Computed values

[DFT-r2SCAN] Y3CuZn2 [Cmmm]: density of electronic states at εF = 0.79 per eV per atom
[DFT-r2SCAN] GdThB8 [Cmmm]: density of electronic states at εF = 0.16 per eV per atom
[DFT-r2SCAN] Ti5NbRh2 [I4/mmm]: density of electronic states at εF = 0.76 per eV per atom
[DFT-r2SCAN] Hf3 In5 [No. 65]: density of electronic states at εF = 0.44 per eV per atom
[DFT-r2SCAN] Ag1 Al3 La2 [No. 8]: density of electronic states at εF = 0.34 per eV per atom
[DFT-r2SCAN] Bi3 Hf1 Ti3 [No. 148]: density of electronic states at εF = 0.44 per eV per atom
[DFT-r2SCAN] Ga1 O6 Sr1 Te1 [No. 163]: density of electronic states at εF = 0.86 per eV per atom
[DFT-r2SCAN] Mg2AgZn3 [R-3m]: density of electronic states at εF = 0.23 per eV per atom
[DFT-r2SCAN] HfTaC2 [P4/mmm]: density of electronic states at εF = 0.26 per eV per atom
[DFT-r2SCAN] Ca1 Ge2 Ir1 Mg1 [No. 119]: density of electronic states at εF = 0.57 per eV per atom
[DFT-r2SCAN] double perovskite Ba2CaOsO6: density of electronic states at εF = 0.52 per eV per atom
[DFT-r2SCAN] Ga1 Rh2 Sr3 [No. 62]: density of electronic states at εF = 0.54 per eV per atom